We ran r²SCAN with HSE06 band edges on the point defect Na(Cu) in Cu1 Na1 S3 Zr1 (Cmcm) (under the most favorable growth conditions for the defect) and found that its defect formation energy with EF halfway between the VBM and CBM is 2.09 eV.
We ran r²SCAN on Al1 La2 Mg3 Ni2 (Cm) and found that its number of electrons outside the atoms per formula unit is 0.23.
When As1 P1 S2 Zr2 (Imm2) is calculated with r²SCAN, the unsigned quadrupole coupling constant (QCC) of As is 138 MHz, the highest-frequency As NQR line is 72.8 MHz, the Vzz at the P nucleus is 8.56 ×10²¹ V/m², the ηQ(P) is 0.31, the Vzz at the S nucleus is -1.30 ×10²¹ V/m² and the ηQ(S) is 0.54.
We ran r²SCAN on an isolated P solute atom in Rh1 Y3 (Pnma) (remark: it replaces Rh; with a chemical potential of -2.08 eV for the replaced atom) and found that its solution energy E_sol (elemental solute reference) is -3.35 eV.
We ran r²SCAN on a self-localized electron in Bi2 La4 O9 (P1) and found that its self-trapping energy is 0.72 eV, its depth of the level below the bottom of the conduction band is 2.12 eV and its lattice deformation energy is 1.40 eV.
We ran r²SCAN+U and HSE06 on MgGaVO4 (P4122) and found that its highest longitudinal piezoelectric constant e is 0.00 C m⁻², its largest longitudinal piezoelectric modulus d is 0.0 pC/N, its highest piezoelectric d constant for shear deformation is 0.1 pC/N, its absolute value of the hydrostatic piezoelectric modulus dh is 0.0 pC/N, its maximum longitudinal g coefficient is 0.0 mV m/N and its largest electromechanical coupling k_t² is 0.0 %.
We ran SevenNet-0 (machine-learned potential) on Ag2 Pd3 Zn1 (P4/mmm) and found that its lowest q = 0 optical phonon frequency ν_opt (minus sign if imaginary) is 65.20 cm^-1.
We ran r²SCAN on Re2Au7Al2Si2 (I4/mmm) and found that its magnetization M is 0.00 μB per atom.
When Ce3 Cu1 S7 Si1 (P6₃) is calculated with r²SCAN, the number of 3p electrons per sulfur atom in filled states is 4.7 and the DOS-weighted average of E − E_VBM over occupied S 3p states is -3.46 eV.
When Cl substituting for Se (next to 1 Cr, 3 Na and 2 Sc) in Na2ScCrSe4 (P2/m) (1 in 16) is calculated with PBEsol, the total spin magnetic moment of the cell is 13 μ_B and the highest spin magnetic moment among all atomic sites is 3.352 μ_B.
We ran r²SCAN on HgGa2Se3 (Pmma) and found that its calculated density is 5.91 g/cm3, its energy above the lowest-energy combination of other phases is 152 meV atom⁻¹ and its cohesion energy is 2.72 eV atom⁻¹.
When Mg1 Se1 (P4₂/mnm) is calculated with r²SCAN+rVV10 shifted to the HSE06 gap, the refractive index n (λ → ∞) is 2.05, the clamped-ion dielectric permittivity ε(∞) is 4.20, the RI at 589 nm is 2.13, the long-wavelength birefringence is 0.001, the Δn at 589 nm is 0.002 and the Vd is 19. As measured, Mg1 Se1 (rock salt, Fm-3m) has a refractive index of 2.44 (at 589 nm). As measured, Mg1 Se1 (rock-salt, Fm-3m) has an electronic permittivity of 5.95.
When Cu4 Ni7 Zn1 (P1̄) is calculated with r²SCAN, the second-order elastic constant C11 is 322 GPa, the second-order elastic constant C12 is 140 GPa, the second-order elastic constant C13 is 112 GPa, the second-order elastic constant C22 is 311 GPa, the second-order elastic constant C23 is 111 GPa and the second-order elastic constant C33 is 343 GPa.
When V2C (Pnma) is calculated with r²SCAN, the shear modulus G is 133 GPa, the elastic modulus is 339 GPa, the transverse contraction ratio is 0.27, the calculated density is 5.85 g/cm3, the bulk modulus of elasticity is 245 GPa and the elastic anisotropy (universal index) is 0.49. When V2C (phase not stated) is measured, the density is 5.75 g/cm³ (X-ray).
We ran r²SCAN on InGa2NAsP (Pm) (Pm order with 67% unlike pairs) and found that its formation energy from the elements is -0.32 eV atom⁻¹.
When Ag2 Nb3 (I4/mmm) is calculated with r²SCAN, the density of states at the Fermi level is 0.67 per eV per atom.